Simulation summary

Crystal & Space group & Method & Wavenumber of the most intense Raman band in the region above 50 cm⁻¹ [cm-1] & Scattering efficiency S of the strongest band at Raman shifts above 50 cm⁻¹ [10⁻⁹ per cm and steradian] & Differential Raman cross-section per unit volume summed over all non-LO lines above 50 cm⁻¹ [10⁻⁹ per cm and steradian] & Fraction of the total integrated Raman intensity in the strongest peak [%] & Highest zone-centre vibrational wavenumber excluding the longitudinal-optical (LO) shift [cm-1] \\
\hline
magnesium mercury sulfide (MgHgS$_2$) & P-4m2 & r2SCAN & 53 & 3043.9 & 3564.7 & 85 & 347 \\